First-principles data

In2Ga4Bi in P2/m; r2SCAN meta-GGA; interband ε2 (3 eV): 6.6; interband ε2 (5 eV): 1.8
KZrSe2F in P21/m; r2SCAN+rVV10; quadrupole coupling size (Zr): 25.6 MHz; highest NQR line (Zr): 7.67 MHz; field gradient Vzz (F): 3.39 ×10²¹ V/m²; field gradient's asymmetry (F): 0.24
TiV8 in C2/m; r2SCAN meta-GGA; formation energy: 0.00 eV/atom
BiPoBr in P3m1; r2SCAN+rVV10; energy above hull: 0.0 meV/atom; cohesive energy: 2.66 eV/atom; density: 7.72 g/cm³; formation energy with spin-orbit coupling: -0.422 eV/atom